First-principles data

Task: estimate the DFT (r2SCAN) result for In2Pr2BaO7 (space group P42/mnm).
Answer: isochoric heat capacity CV at T = 50 K 55 J/(mol K), isochoric heat capacity CV at T = 100 K 131 J/(mol K), isochoric heat capacity CV at T = 200 K 216 J/(mol K), isochoric heat capacity CV at T = 298 K 252 J/(mol K), isochoric heat capacity CV at T = 600 K 286 J/(mol K) and isochoric heat capacity CV at T = 1000 K 294 J/(mol K)